First-principles data

Task: estimate the r²SCAN, intrinsic part, bands filled at 300 K result for HfTa2Sn (space group P4_2/mmc, No. 131).
Answer: SHC for spin along the spin-current direction (r2SCAN) 246 ħ/e S/cm and spin Hall conductivity (r2SCAN) -472 ħ/e S/cm

Task: estimate the r²SCAN with HSE06 band edges result for a Cl-on-O substitution in wolframite-type InVO4 (4g site at (0.25, 0.12, 0.61), under growth conditions most favorable to the defect) (remark: further charges may be stable).
Answer: defect formation energy at the valence band maximum (q = 0) 2.03 eV

Task: estimate the r²SCAN+rVV10 shifted to the HSE06 gap result for Sr4N2Te (space group Cmcm).
Answer: calculated onset energy in excess of the band gap Eg 0.46 eV, absorption threshold for vertical transitions at α = 10 μm⁻¹ 1.97 eV, direct contribution to the absorption coefficient at 589 nm 11 per μm and ideal solar cell efficiency for a 0.5 μm thick absorber with direct absorption only 20.0 %

Q: What does DFT-r2SCAN give for Mo4Ru (space group C2/m)?
A: The bulk modulus is 276 GPa.

Q: What does DFT-r2SCAN give for AgBeAsO4 (space group I-4, No. 82)?
A: The magnitude of the O quadrupole coupling constant is 7.98 MHz and the highest-frequency O NQR line is 2.37 MHz.

Task: estimate the BLYP result for TiMnIrSn (space group F-43m, No. 216).
Answer: bulk modulus 176 GPa

Task: estimate the DFT-HSE06 result for Na2MgH4 (space group I4/mmm, No. 139).
Answer: calculated lowest direct bandgap 5.04 eV, ρ 1.43 g/cm³ and formation energy ΔEcp relative to the most competing phases 16 meV/atom

Q: What does r²SCAN+rVV10 with HSE06 band edges give for interstitial H in Ba2GeP2 (space group P21/c) (remark: further charges may be stable)?
A: The transition level (+/−) above Ev is 0.65 eV and the transition level (+/−) below Ec is 0.29 eV.

When NaBH4 (Fm-3m) is measured, the bulk modulus is 15 GPa.
Task: estimate the DFT-r2SCAN result for NaBH4 (space group Pnma, No. 62).
Answer: pressure coefficient of the band gap dE_g/dP -58.3 meV/GPa, calculated band-gap deformation potential dE_g/d ln V 1.27 eV, calculated volume deformation potential of the minimum direct band gap 1.27 eV and inverse volume compressibility 21.8 GPa

Q: What does r²SCAN+rVV10 with HSE06 band edges give for a Sr-on-Ag substitution in AgIn2PSe2 (space group I-4m2, No. 119)?
A: The donor level (+/0) above Ev is 0.85 eV and the donor level (+/0) below Ec is 0.01 eV.

Q: What does DFT (LDA) give for AgHSe (space group Aem2)?
A: The softest optical mode frequency at q = 0 (negative if unstable) is 34.57 1/cm.

Task: estimate the r²SCAN+rVV10 result for InSiSe (space group R-3m, No. 166).
Answer: elastic stiffness C11 101 GPa, elastic stiffness C12 30.2 GPa, elastic stiffness C13 13.7 GPa, elastic stiffness C33 46.2 GPa, elastic stiffness C44 12.6 GPa and elastic stiffness C14 -1.1 GPa

Task: estimate the DFT-r2SCAN result for Sr3Ca12Al (space group P4/mmm, No. 123).
Answer: volume-normalised absorption cross-section of a small spherical particle in water over 400–700 nm 65 μm²/μm³ and volume-normalised absorption cross-section of a small spherical particle in water over 700–1350 nm 6.4 μm²/μm³

Task: estimate the PET-OMat-S (machine-learned potential) result for ilmenite-type MnNiO3 (space group R-3, No. 148) (ε_biax = -1% in the (0001) plane) (remark: without LO-TO splitting).
Answer: maximum zone-center phonon frequency (no LO-TO splitting) 632 1/cm

Task: estimate the DFT-r2SCAN result for BaCu2Ge (space group Pmmn).
Answer: V/N 21.8 Å3/atom

Q: What does r²SCAN+U give for AlV3O6 (space group C2, No. 5)?
A: The ratio of bulk modulus to shear modulus is 2.09, the longitudinal acoustic velocity is 7.68 km s⁻¹, the transverse speed of sound is 4.15 km s⁻¹, the average acoustic velocity is 4.63 km s⁻¹, the Debye temp. is 627 K and the minimal lattice thermal conductivity (k_min) is 1.8 W/m-K.

Q: What does DFT-HSE06 give for Y2WMoSi2C (space group Cm, No. 8) (+1% uniaxial deformation along [001])?
A: The electronic DOS in a window of about ±0.2 eV centered on the Fermi energy is 0.148 states/eV per atom.

Q: What does DFT-r2SCAN give for Sc2BeSi3 (space group P6/mmm, No. 191) (spin-orbit: if heavy)?
A: The Allen-Dynes logarithmic average frequency ωln (r2SCAN, any SOC correction included) is 29.4 meV and the λep⟨(ħω)²⟩ is 256 meV².

Q: What does r²SCAN+rVV10 give for K2TcBr5Cl (space group I4mm)?
A: The magnitude of the Tc quadrupole coupling constant is 6.04 MHz, the highest-frequency Tc NQR line is 1.01 MHz, the electric field gradient Vzz at Cl is 13.7 ×10²¹ V/m², the asymmetry parameter of the electric field gradient at Cl is 0.01, the magnitude of the Cl quadrupole coupling constant is 27.1 MHz and the highest-frequency Cl NQR line is 13.5 MHz.

Q: What does r²SCAN+U give for Sr4NiSb3O12 (space group Im-3m)?
A: The magnetization M is 0.09 μ_B/atom.

Q: What does DFT-r2SCAN give for Ir2AuBe3 (space group P4/mmm)?
A: The volume-normalised absorption cross-section of a small spherical particle in water over 400–700 nm is 20 μm²/μm³ and the volume-normalised absorption cross-section of a small spherical particle in water over 700–1350 nm is 4.9 μm²/μm³.

Q: What does DFT-r2SCAN give for CaPd2SiP (space group I4mm, No. 107) (remark: metallic, and in good metals electrons carry most of the heat)?
A: The κe (Wiedemann–Franz, 300 K) is 29 W/m-K, the ratio of bulk modulus to shear modulus is 2.58, the longitudinal acoustic velocity is 5.46 km s⁻¹, the transverse speed of sound is 2.76 km s⁻¹, the average acoustic velocity is 3.10 km s⁻¹, the Debye temp. is 359 K and the minimal lattice thermal conductivity (k_min) is 0.93 W/m-K.

Q: What does DFT-r2SCAN give for Hf3Mn2Ga6 (space group Pmmn, No. 59)?
A: The G is 74.1 GPa, the E is 182 GPa, the Poisson coefficient is 0.23, the ρ is 9.73 g/cm³, the inverse volume compressibility is 111 GPa and the universal elastic anisotropy (AU) is 0.06.

Task: estimate the DFT-r2SCAN result for In3Ga2AlN6 (space group Pmm2, No. 25).
Answer: ρ 6.253 g/cm³, mean NN distance 2.015 angstrom, lattice constant a 3.326 angstrom, cell parameter along the b axis 3.326 angstrom, length of lattice vector c 14.28 angstrom and average distance from the N site to its 4 nearest neighbors 2.049 angstrom